{"formula": "Al5GaAs2P4", "sg": "Pm, no. 6", "xc": "PBE", "unit cell volume [Å³]": 260.6, "number of formula units Z": 1, "volume per atom [Å³]": 21.72}
{"formula": "GaB2F7", "sg": "Cm, no. 8", "xc": "r2SCAN+rVV10", "unit-cell volume (20 atoms) [Å³]": 272.2}
{"formula": "V2ScK3O8", "sg": "P-3m1, no. 164", "xc": "r2SCAN", "cell volume V (14 atoms) [Å³]": 212.5, "volume per atom [Å³]": 15.18}
{"formula": "D022-Ga3Ti", "xc": "PET-OMat-S (machine-learned potential)", "unit-cell volume [Å³]": 127.2, "number of formula units Z": 2}
{"formula": "Zr6RhGa", "sg": "F4132", "xc": "OFR2", "unit-cell volume [Å³]": 1289, "number of formula units Z": 8, "volume per atom [Å³]": 20.14}
{"formula": "YAgS2", "sg": "P-421m", "xc": "PET-OMat-S (machine-learned potential)", "unit-cell volume (Z = 2) [Å³]": 176.1}
{"formula": "BiZr3N", "sg": "Cmcm, no. 63", "xc": "r2SCAN", "cell volume (20 atoms) [Å³]": 379.4, "volume per atom [Å³]": 18.97}
{"formula": "LaCdPTe", "sg": "P3m1", "xc": "r2SCAN", "unit-cell volume [Å³]": 121.6, "number of formula units Z": 1}
{"formula": "SnGa2ZnN4", "sg": "Pna2_1, no. 33", "xc": "r2SCAN", "unit-cell volume (Z = 4) [Å³]": 395.2, "volume per atom [Å³]": 12.35}
{"formula": "SnAsSe", "sg": "Pnna, no. 52", "xc": "HSE06+D3", "cell volume [Å³]": 649.7, "number of formula units Z": 8}
{"formula": "CdDyCsSe3", "sg": "Cmcm, no. 63", "xc": "r2SCAN+rVV10", "unit cell volume (24 atoms) [Å³]": 741.8, "volume per atom [Å³]": 30.91}
{"formula": "ruthenium metal (Ru)", "xc": "GFN1-xTB (tight binding)", "conventional cell volume [Å³]": 28.14, "number of atoms in the cell": 2, "volume per atom [Å³]": 14.07}
{"formula": "silver metagermanate (Ag2GeO3)", "sg": "Cmc2_1, no. 36", "xc": "r2SCAN", "unit cell volume (Z = 4) [Å³]": 343.0}
{"formula": "InAg2AsS4", "sg": "Ama2, no. 40", "xc": "r2SCAN", "unit cell volume [Å³]": 775.6, "number of formula units Z": 4}
{"formula": "ordered Mg0.25Cd0.75S", "sg": "Pmn2_1, no. 31", "xc": "HSE06", "cell volume V (16 atoms) [Å³]": 395.7}
{"formula": "SnGeSb2SeTe4", "sg": "Cm", "xc": "PBE", "cell volume [Å³]": 589.8, "number of atoms in the cell": 18, "volume per atom [Å³]": 32.77}